[DFT (r2SCAN)] ScHfB₄ in P6/mmm: mass density = 7.41 g/cm^3, crystal binding energy relative to isolated atoms = 6.86 eV atom⁻¹, density of states at the Fermi level = 0.21 per eV per atom
[DFT (r2SCAN)] LiSr2NiO6 in Fm-3m: mass density = 4.97 g/cm^3, crystal binding energy relative to isolated atoms = 4.41 eV atom⁻¹, density of states at the Fermi level = 0.85 per eV per atom